Simulation summary

When LaRuZn4 (Pmma, #51) is calculated with DFT-r2SCAN, the formation energy relative to the convex hull is 43 meV/atom, the atomization energy per atom is 2.96 eV atom⁻¹, the DOS at the Fermi level is 0.45 per eV per atom, the γ_bare is 6.30 mJ/(mol K²) and the volumetric mass density is 7.59 g/cm^3. We ran DFT-r2SCAN on Ni2Pd5 (C2/c, #15) and found that its formation energy relative to the convex hull is 49 meV/atom, its atomization energy per atom is 4.23 eV atom⁻¹, its DOS at the Fermi level is 0.85 per eV per atom, its γ_bare is 14.07 mJ/(mol K²) and its volumetric mass density is 10.98 g/cm^3. When Rb2LiCrI6 (C2/m, #12) is calculated with r2SCAN+U+rVV10, the entropy of lattice vibrations at 50 K is 130 J/(mol K), the entropy of lattice vibrations at 100 K is 256 J/(mol K), the entropy of lattice vibrations at 200 K is 411 J/(mol K), the entropy of lattice vibrations at 298 K is 507 J/(mol K), the entropy of lattice vibrations at 600 K is 679 J/(mol K) and the entropy of lattice vibrations at 1000 K is 806 J/(mol K). We ran DFT-r2SCAN on Ti4Pt4SiGe3 (P-43m, #215) and found that its isotropically averaged linear thermal expansion coefficient (TEC) at 300 K is 6.736 10⁻⁶/K, its heat-capacity-weighted average of the mode Grüneisen parameters at 300 K is 1.583, its isobaric heat capacity C_p at T = 300 K is 276.8 J/(mol K) and its entropy at 298.15 K is 349.6 J/(mol K).